Computed values

Ir7Pt [Fm-3m] / r²SCAN / C_abs/V of a small sphere in water (400–700 nm) 7.3 μm²/μm³ / C_abs/V of a small sphere in water (700–1350 nm) 1.8 μm²/μm³
YbCdGe [P-62m] / r²SCAN / C_abs/V of a small sphere in water (400–700 nm) 10 μm²/μm³ / C_abs/V of a small sphere in water (700–1350 nm) 3.7 μm²/μm³
CaAg2Al [Pnma] / r²SCAN / C_abs/V of a small sphere in water (400–700 nm) 20 μm²/μm³ / C_abs/V of a small sphere in water (700–1350 nm) 4.1 μm²/μm³
MgAl [Pmma] / r²SCAN / C_abs/V of a small sphere in water (400–700 nm) 4.5 μm²/μm³ / C_abs/V of a small sphere in water (700–1350 nm) 1.7 μm²/μm³
ScMgAg2 [Fm-3m] / r²SCAN / C_abs/V of a small sphere in water (400–700 nm) 32 μm²/μm³ / C_abs/V of a small sphere in water (700–1350 nm) 6.0 μm²/μm³
Ba2Pt3InSn4 [P-4m2] / r²SCAN / C_abs/V of a small sphere in water (400–700 nm) 23 μm²/μm³ / C_abs/V of a small sphere in water (700–1350 nm) 6.6 μm²/μm³
YPd4In8 [I4/mmm] / r²SCAN / C_abs/V of a small sphere in water (400–700 nm) 15 μm²/μm³ / C_abs/V of a small sphere in water (700–1350 nm) 4.4 μm²/μm³
MgAuAl [Pnma] / r²SCAN / C_abs/V of a small sphere in water (400–700 nm) 17 μm²/μm³ / C_abs/V of a small sphere in water (700–1350 nm) 2.8 μm²/μm³